DFT-r2SCAN predicts that CuLaO₃ (Ama2, #40) (remark: signs depend on the cell's orientation) has a second-harmonic coefficient (d31) of -68.5 pm/V, a second-harmonic coefficient (d33) of -37.3 pm/V and a second-harmonic coefficient (d32) of -10.2 pm/V.

DFT-r2SCAN predicts that As₂InO₈Y (I4̄m2, #119) (remark: signs depend on the cell's orientation) has a second-harmonic coefficient (d31) of -0.23 pm/V.

DFT-r2SCAN gives InO₃Y (P6₃cm, #185) (remark: signs depend on the cell's orientation) a second-harmonic coefficient (d31) of -0.77 pm/V and a second-harmonic coefficient (d33) of 0.39 pm/V.

DFT-r2SCAN gives CdCu₂S₂SiTe₂ (C2, #5) (remark: signs depend on the cell's orientation) a second-harmonic coefficient (d23) of -52.5 pm/V, a second-harmonic coefficient (d14) of -35.7 pm/V, a second-harmonic coefficient (d22) of -29.3 pm/V and a second-harmonic coefficient (d16) of 15.0 pm/V.

DFT-r2SCAN gives InTe (R3m, #160) (remark: signs depend on the cell's orientation) a second-harmonic coefficient (d22) of 65.1 pm/V, a second-harmonic coefficient (d31) of -4.26 pm/V and a second-harmonic coefficient (d33) of -2.09 pm/V.

DFT-r2SCAN predicts that ScSbO3 (R3m) (remark: signs depend on the cell's orientation) has a second-harmonic coefficient (d33) of 5.85 pm/V, a second-harmonic coefficient (d31) of 3.53 pm/V and a second-harmonic coefficient (d22) of 3.16 pm/V.